Calculated properties

We ran r²SCAN on CsCl-type TaW(1 1 1) (outermost layer half a plane of W, subsurface Ta) and found that its surface energy is 3.48 J/m².
We ran r2SCAN+rVV10 shifted to the HSE06 gap on KCuTiBr$_6$ in C2, #5 and found that its theoretical onset above band gap is 0.05 eV, its onset of direct absorption at 10 per μm is 1.88 eV, its direct absorption at 589 nm is 30 per μm and its efficiency of an ideal solar cell 0.5 μm thick by direct absorption is 23.8 %.